{"compound": "WPbF6", "space_group": "R-3", "method": "DFT (PBEsol)", "volume of the conventional unit cell (hexagonal axes, 24 atoms) [Å³]": 423.0, "volume per atom [Å³]": 17.62}
{"compound": "CoLi4F7", "space_group": "F-43m", "method": "DFT (PBEsol)", "volume of the conventional unit cell [Å³]": 584.9, "number of formula units Z": 4}
{"compound": "LaYTa2O8", "space_group": "C2", "method": "vdW-DF-cx", "volume of the conventional unit cell [Å³]": 310.6, "number of formula units Z": 2}
{"compound": "Gd(SO3)F", "space_group": "P21/m", "method": "r2SCAN meta-GGA", "unit-cell volume (Z = 2) [Å³]": 201.1}
{"compound": "Sc3BTl", "space_group": "Pm-3m", "method": "DFT (PBEsol)", "cell volume V [Å³]": 99.56, "number of atoms in the cell": 5}
{"compound": "LiAgMnS2", "space_group": "I212121", "method": "BEEF-vdW", "unit cell volume [Å³]": 396.8, "number of atoms in the cell": 20, "volume per atom [Å³]": 19.84}
{"compound": "Ca4Bi4O8IBr2Cl", "space_group": "P1", "method": "HSE06 hybrid DFT", "unit cell volume (20 atoms) [Å³]": 407.4}
{"compound": "ZnZrSb2", "space_group": "Amm2", "method": "r2SCAN meta-GGA", "volume of the unit cell (8 atoms) [Å³]": 180.0, "volume per atom [Å³]": 22.50}
{"compound": "AsTeSe2", "space_group": "P1", "method": "r²SCAN+rVV10", "unit cell volume [Å³]": 254.9, "number of atoms in the cell": 8}
{"compound": "CuSc5Se2S6", "space_group": "R3m", "method": "HSE06 hybrid DFT", "volume of the conventional unit cell (hexagonal axes, 42 atoms) [Å³]": 922.6}
{"compound": "Ti3HfO8", "space_group": "C2/m", "method": "GFN1-xTB (tight binding)", "unit-cell volume [Å³]": 232.7, "number of formula units Z": 2}
{"compound": "HgBr3", "space_group": "C2", "method": "vdW-DF2", "remark": "doubtful: it relaxed to a cell whose proportions differ from the given one's by over 8%", "conventional cell volume (16 atoms) [Å³]": 585.3}
{"compound": "Sm2Dy3Ge4", "space_group": "P21/c", "method": "r2SCAN meta-GGA", "unit cell volume (18 atoms) [Å³]": 441.4}
{"compound": "AuTlS", "space_group": "P42/nmc", "method": "r2SCAN meta-GGA", "volume of the unit cell [Å³]": 659.3, "number of formula units Z": 8}
{"compound": "Al6Te7Se", "space_group": "Pm", "method": "r²SCAN+D3(BJ)", "conventional cell volume [Å³]": 371.1, "number of formula units Z": 1}
{"compound": "zinc-blende SrO", "method": "r²SCAN+rVV10", "volume of the unit cell (Z = 4) [Å³]": 172.4}